{"compound": "monoclinic BaMo2TeO9", "space_group": "P2_1", "method": "DFT-r2SCAN", "CBM effective mass [m0]": 8.40}
{"compound": "hexagonal ordered In0.5Ga0.5S", "space_group": "P6_3mc", "method": "HSE06 with spin-orbit coupling where it matters, over all directions", "CBM effective mass [m0]": 0.21}